Q: What does DD-r2SCANH with spin-orbit coupling give for ScTeI (space group Pmmn)?
A: The calculated band gap is 1.5 eV.

Q: What does hybrid DFT (HSE06) give for TiO$_{4}$Se (space group C2/c, #15)?
A: The calculated band gap is 3.8 eV.